Computed values

Q: What does r2SCAN+U+rVV10 give for C$_2$H$_6$MnO$_6$S (space group Fddd)?
A: The total spin moment is 0.00 μB per formula unit.

Task: estimate the r2SCAN+U result for Co1 O6 Sr1 Te2 (space group P2$_1$/c) (remark: the magnetic order is undecided).
Answer: magnetic moment 3.0 μB/formula unit

Task: estimate the r²SCAN result for YNb4C5 (space group R-3m).
Answer: total spin moment 0.00 μB/formula unit

Q: What does r2SCAN+U give for Fe2 Ge1 O7 Ra2 (space group P2$_1$)?
A: The magnetic moment is 0.00 μB/formula unit.

Q: What does BEEF-vdW give for O3 Pb1 V1 (space group P2$_1$/m) (remark: other calculations of this phase find no net moment)?
A: The total magnetic moment per formula unit is 1.0 μB.

Task: estimate the r2SCAN+rVV10 result for Ag1 Sb1 Te1 (space group P2$_1$/m).
Answer: net moment 0.00 μB/formula unit

Q: What does HSE06 give for Bi1 Cu2 O6 Y1 (space group R3) (remark: doubtful)?
A: The total magnetic moment is 0.00 μB/formula unit.

Q: What does r²SCAN give for La5Pb3I (space group P63/mcm)?
A: The total magnetic moment is 2.02 μB/formula unit.

Q: What does revTPSS give for Mn3 O8 Ta2 (space group I4$_1$/a) (remark: in its own antiferromagnetic order)?
A: The total magnetic moment per formula unit is 0.00 Bohr magnetons.

Q: What does r2SCAN+D4 give for Cl1 F6 H1 Si1 (space group P1)?
A: The M$_{tot}$ is 0.00 μB per formula unit.

Task: estimate the r²SCAN result for B2 Ga3 Mo2 (space group Cmmm).
Answer: net moment per formula unit 0.00 μB

Task: estimate the PBE+U result for Cr7 Li1 O12 (space group Im$\bar{3}$) (remark: another spin order may be lower).
Answer: net moment per formula unit 19.0 μB

Q: What does PBEsol give for nickel(II) oxide (space group Cmcm)?
A: The total magnetic moment per formula unit is 0.00 μB.

Q: What does r²SCAN give for F1 N2 Na2 (space group R$\bar{3}$m)?
A: The magnetic moment is 0.35 μB/formula unit.

Q: What does r²SCAN give for Ca3 Eu1 O4 (space group P4/mmm) (remark: the magnetic order is undecided)?
A: The total magnetic moment per formula unit is 7.00 μB.

Q: What does r2SCAN+rVV10 give for O3 Sb1 Y1 (space group P2$_1$/c)?
A: The total magnetic moment per formula unit is 0.00 μB.

Q: What does LDA give for Co4PtGe (space group P-6m2) (remark: another spin order may be lower)?
A: The magnetic moment is 5.32 μB per formula unit.

Q: What does r²SCAN give for Cs1 F5 Hf1 (space group Amm2)?
A: The total spin moment is 0.00 μB/formula unit.

Q: What does r²SCAN give for YIn5 (space group Cmmm)?
A: The total spin moment per formula unit is 0.00 μB.

Task: estimate the TM result for Cs2 I6 K1 V1 (space group Fm$\bar{3}$m) (remark: another spin order may be lower).
Answer: magnetic moment per formula unit 2.00 μB

Task: estimate the HSE06 result for zinc hexafluorogermanate (space group Pnn2).
Answer: magnetic moment 0.00 μB per formula unit

Task: estimate the r²SCAN result for CuHf4Se4S4 (space group F-43m).
Answer: net magnetic moment 0.00 μB/formula unit

Q: What does HSE06 give for BiIrSe (space group P213)?
A: The total spin moment per formula unit is 0.00 μB.

Q: What does PW91 give for Fe4BiP (space group P4mm)?
A: The total magnetic moment is 0.00 μB/formula unit.

Task: estimate the r²SCAN result for C1 K1 O2 Ti2 (space group P6$_3$/mmc).
Answer: magnetic moment per formula unit 0.00 μB

Task: estimate the HSE06 result for Ag3 K1 Se2 (space group P$\bar{3}$m1).
Answer: magnetic moment 0.00 μB per formula unit

Task: estimate the PBE+U result for B1 Co3 O5 (space group P2/m) (remark: the magnetic order is undecided).
Answer: total spin moment 0.00 μB per formula unit

Q: What does r²SCAN give for Au2 Ba1 Nb1 S4 (space group I4/mmm)?
A: The magnetic moment is 0.00 μB/formula unit.

Q: What does r2SCAN+U give for In2 Ni1 O6 Sn1 (space group R3)?
A: The magnetic moment is 0.00 μB/formula unit.

Task: estimate the PBE+D3(BJ) result for Co3 Ge2 Ni2 Si3 (space group Cmmm) (remark: another spin order may be lower).
Answer: M$_{tot}$ 1.66 μB per formula unit

Task: estimate the PBEsol result for L12 NiPt$_3$ (space group Pm$\bar{3}$m) (remark: doubtful; other calculations of this phase find no net moment).
Answer: total spin moment per formula unit 1.24 μB

Q: What does r²SCAN give for Li7 Mn5 O12 (space group P2/m) (remark: doubtful: the run may have ended in a false, metastable or unconverged electronic or spin state; another spin order may be lower)?
A: The magnetic moment is 16.83 μB/formula unit.